With r²SCAN+rVV10, we obtain for RbBaNbSe4 (space group P21/m) an electron m* (∥ b) of 0.72 m_e, an electron effective mass in a direction tilted 18 degrees from the c axis of 2.0 m_e and an electron effective mass m* along a direction tilted 18° from the reciprocal axis a* of 3.4 m_e.
Calculations on Na2TiS3 (space group C2/m) with r²SCAN yield an electron effective mass along a of 1.6 m_e, an electron m* (∥ b) of 2.5 m_e and a me* (⊥ ab) of 7.7 m_e.
With r²SCAN, we obtain for SrCu2Se2 (space group Pnma) an electron m* (∥ b) of 0.15 m_e, an electron effective mass along c of 0.20 m_e and an electron effective mass along a of 0.29 m_e.
With r²SCAN+rVV10, we obtain for Rb2ZnSnSe4 (space group I-42m) an ab-plane effective electron mass of 0.86 m_e and an electron effective mass along c of 0.40 m_e.
With r²SCAN, we obtain for HgCd2NpO6 (space group R3) an ab-plane effective electron mass of 1.9 m_e and an electron effective mass along c of 2.4 m_e.
Calculations on ordered Ba0.25Sr0.75MnO3 (space group P-6m2) with r²SCAN+U yield an ab-plane effective electron mass of 3.6 m_e and an electron effective mass along c of 1.9 m_e.
Calculations on C22H14BrN3 (space group Cc) with r²SCAN+rVV10 yield an electron effective mass along a direction 19° from [101] of 17 m_e.
With r²SCAN, we obtain for Tb2Ti2O5S2 (space group I4/mmm) an ab-plane effective electron mass of 0.61 m_e.